compound & space group & case & theory & remark & result \\
\hline
Mn$_{6}$FeCo$_{5}$ & Immm, No. 71 & - & r2SCAN & - & net magnetic moment μ 1.9 μB per atom \\
Hf$_{3}$RhPd$_{2}$Al$_{3}$ & P$\bar{6}$2m, No. 189 & - & r2SCAN & - & ε$_{2}$ at 3 eV excluding the intraband (Drude) term 13; ε$_{2}$ at 5 eV excluding the intraband (Drude) term 11 \\
SrYPd$_{4}$In$_{2}$ (0001) surface & P$\bar{6}$m2, No. 187 & terminated by a half-occupied layer of Sr, with Pd beneath & r2SCAN & - & work function φ 2.3 eV \\
NASICON-type KZr$_{2}$(AsO$_{4}$)$_{3}$ & - & - & r2SCAN & - & K-projected mean phonon frequency 103 1/cm; Zr-projected mean phonon frequency 231 1/cm; As-projected mean phonon frequency 344 1/cm; O-projected mean phonon frequency 444 1/cm \\
Ca5In2As6 & Pbam & - & r2SCAN+rVV10 & - & m$_{e}$* along b 0.23 m0; electron effective mass along [001] 0.27 m0; electron effective mass along a 1.3 m0 \\
AuF$_{2}$ & Immm, No. 71 & - & r2SCAN+rVV10 & - & hole effective mass along a 1.7 m0; effective mass of holes in the b direction 20 m0; effective mass of holes in the c direction 20 m0 \\
CeAl2 & Fd-3m & - & rVV10 & - & elastic stiffness constant C$_{33}$ 144 GPa; elastic stiffness constant C$_{44}$ 45.2 GPa; elastic stiffness constant C$_{66}$ 45.2 GPa \\
Li3LuN2 & Ia-3 & - & r2SCAN & - & shear modulus 54 GPa; Young's modulus 136 GPa \\
Y$_{6}$Al$_{2}$CO & Fm$\bar{3}$m, No. 225 & - & r2SCAN & - & real dielectric function ε$_{1}$(633 nm) 6.6; imaginary part of the dielectric constant at a wavelength of 633 nm 27 \\
Gd$_{2}$MgSiO$_{6}$ & P2$_{1}$/c, No. 14 & temperature: 300 & Boltzmann equation in r2SCAN & without scattering by spins & κ$_{l}$,avg at T = 300 K (r²SCAN) 7.8 W m⁻¹ K⁻¹; lowest principal lattice thermal conductivity at 300 K from the phonon Boltzmann equation with r2SCAN force constants 6.48 W m⁻¹ K⁻¹; lattice thermal conductivity anisotropy ratio κ$_{max}$/κ$_{min}$ at 300 K (BTE, r2SCAN) 1.35 \\
AuCd$_{5}$ & P2$_{1}$/m, No. 11 & - & PBEsol & - & near-Fermi-level density of states (DOS, window half-width ≈ 0.4 eV) 0.293 states/eV per atom \\
LaY$_{5}$Mg$_{4}$ & P4/mmm, No. 123 & - & r2SCAN & - & 11 component of the elastic stiffness tensor in Voigt notation 55.4 GPa; 12 component of the elastic stiffness tensor in Voigt notation 28.0 GPa; 13 component of the elastic stiffness tensor in Voigt notation 33.9 GPa; 33 component of the elastic stiffness tensor in Voigt notation 42.6 GPa; 44 component of the elastic stiffness tensor in Voigt notation 39.1 GPa; 66 component of the elastic stiffness tensor in Voigt notation 37.4 GPa \\
ScRuNiSn & F$\bar{4}$3m, No. 216 & - & WC & - & near-Fermi-level density of states (DOS, window half-width ≈ 0.2 eV) 0.759 states/eV per atom; Fermi-surface average of v$_{F}$ 3.593 10⁵ m/s \\
ScRu2GaC & Cmcm & - & r2SCAN & - & reflectance at 450 nm 49 %; reflectance at 550 nm 54 %; reflectance at 633 nm 52 %; reflectance at 650 nm 52 % \\
C$_{15}$H$_{13}$CdN$_{3}$O$_{5}$S & P$\bar{1}$, No. 2 & - & r2SCAN+rVV10 & - & mean Bader atomic volume of nitrogen 13.3 Å^3; mean Bader atomic volume of hydrogen 5.3 Å^3; mean Bader atomic volume of cadmium 15.1 Å^3; mean Bader atomic volume of carbon 10.2 Å^3; mean Bader atomic volume of oxygen 17.1 Å^3; mean Bader atomic volume of sulfur 3.7 Å^3 \\
CaGa$_{3}$CmO$_{7}$ & P2$_{1}$, No. 4 & - & r2SCAN & - & total moment μ$_{tot}$ 0.00 μB per formula unit \\
KPO2F2 & Pnma & - & r2SCAN & has imaginary modes & most imaginary phonon frequency -19 1/cm; ω$_{max}$ 1369 1/cm; highest Γ-point LO phonon wavenumber 1369 1/cm \\
cubic NaF (100)/orthorhombic K$_{2}$PtS$_{2}$ (001) junction & - & - & r2SCAN+rVV10 & - & W$_{sep}$ 0.326 J/m2; minimum distance across the interface d$_{min}$ 2.54 angstrom; potential step due to the interface dipole 0.690 eV \\
Ca$_{4}$Mg (101) surface & I4/m, No. 87 & slab thickness = 11.1 Å & PBEsol & - & surface energy 0.7 J/m2 \\
BaSrSi & Pnma, No. 62 & - & r2SCAN & - & K$_{0}$ 24 GPa \\
Ru$_{2}$Rh$_{6}$Pt & C2/m, No. 12 & - & r2SCAN & - & CIELAB lightness L* 92; CIELAB a* -1; CIELAB b* (+ yellow, − blue) 2; chroma C* 2 \\
Sr$_{2}$Pd$_{3}$As$_{5}$ & Ibam, No. 72 & - & r2SCAN & - & 4d-projected electron count per Pd site in the occupied bands 9.3; normalized first moment of the occupied Pd 4d projected density of states about E$_{F}$ -3.45 eV; 4s-projected electron count per As site in the occupied bands 1.7; normalized first moment of the occupied As 4s projected density of states about E$_{F}$ -11.15 eV; 4p-projected electron count per As site in the occupied bands 3.7; normalized first moment of the occupied As 4p projected density of states about E$_{F}$ -3.67 eV \\
Sr2FeAl3O8 & P21 & - & r2SCAN+U & - & rms displacement u$_{rms}$ of Al along [100] at T = 298 K 0.072 angstrom; root mean square displacement (RMSD) of Al along the crystallographic b axis at 298 K 0.075 angstrom; root-mean-square displacement of aluminum along the c axis at 298 K 0.077 angstrom; rms displacement u$_{rms}$ of O along [100] at T = 298 K 0.096 angstrom; root mean square displacement (RMSD) of O along the crystallographic b axis at 298 K 0.099 angstrom; root-mean-square displacement of oxygen along the c axis at 298 K 0.105 angstrom \\
Ga$_{2}$AlBN$_{4}$ & P$\bar{4}$2m, No. 111 & (001) plane strained biaxially by +0.75% & PET-OMAD-S (machine-learned potential) & - & strain energy per atom 1.169 meV atom⁻¹; mean in-plane stress σ$_{∥}$ (positive = tensile) 2.581 GPa \\